We ran r²SCAN on VIr5Al4 [P4/mmm] and found that its mean atoms-in-molecules (AIM) charge on V is 1.29 e, its mean atoms-in-molecules (AIM) charge on Ir is -2.09 e and its mean atoms-in-molecules (AIM) charge on Al is 2.29 e.

We ran vdW-DF-C09 on the (010) surface of Y6AuSe5 [C2/m] (6.1 Å film) and found that its density of states within about 0.2 eV of the Fermi energy is 0.626 states/eV per atom.

We ran r2SCAN+rVV10 with HSE06 band edges on Te_Al in AgAlTe2 [#122] and found that its zero-phonon line for electron capture in charge state 0 is 1.14 eV, its lattice relaxation energy for electron capture by the 0 charge state is 0.29 eV, its PL peak position for radiative electron capture by the 0 charge state is 0.85 eV and its PL band width W(300 K) for electron capture by the 0 state is 0.29 eV.

When Cl3CsKLi [#63] is calculated with r2SCAN+rVV10, the electron effective mass m* is 0.47 m0.

When double perovskite Ba2NaO6Os is calculated with HSE, the calculated lowest direct bandgap is 1.16 eV.

When Li2PaS6Y2 [#12] is calculated with r²SCAN, the V_zz(Li) is 0.023 ×10²¹ V/m², the EFG asymmetry (Li) is 0.36, the Li quadrupolar coupling constant C_Q (absolute value) is 0.023 MHz, the highest nuclear quadrupole resonance frequency of lithium is 0.012 MHz, the V_zz(Y) is 3.11 ×10²¹ V/m² and the EFG asymmetry (Y) is 0.29.

When MgSb2 [#71] is calculated with r2SCAN+rVV10, the average atomic basin volume of magnesium from Bader analysis is 7.7 Å3 and the average atomic basin volume of antimony from Bader analysis is 34.9 Å3.

When Pb substituting for In (6-fold site) in In2BiSe4 [Imma] (1 in 8) is calculated with r²SCAN, the unit-cell parameter a is 8.392 Å, the b is 8.441 Å, the cell parameter along the c axis is 11.84 Å, the mean dopant-site bond length (CN = 6) is 3.048 Å and the volume change per atom is 1.159 %.

When I6In5Li [#12] is calculated with r2SCAN+rVV10, the V_zz(Li) is 0.099 ×10²¹ V/m², the EFG asymmetry (Li) is 0.14, the Li quadrupolar coupling constant C_Q (absolute value) is 0.096 MHz and the highest nuclear quadrupole resonance frequency of lithium is 0.048 MHz.

When Mg2O4V [#141] is calculated with r2SCAN+DMFT at 600 K, the spectral weight on magnetic ions normalised to the total at the poorer edge of the DMFT energy gap, assigned 0 if there is no gap or a broad band sets it is 79 %.

We ran r2SCAN+U on Cr(SO4)F [C2/c] and found that its net magnetization is 0.00 μB per atom.

We ran r2SCAN+U on perovskite GdO3V and found that its B/G ratio is 2.16, its P-wave velocity V_P is 6.53 km/s, its transverse sound velocity is 3.49 km/s, its v_m is 3.90 km/s, its θ_D is 514 K and its κ_min is 1.5 W m⁻¹ K⁻¹.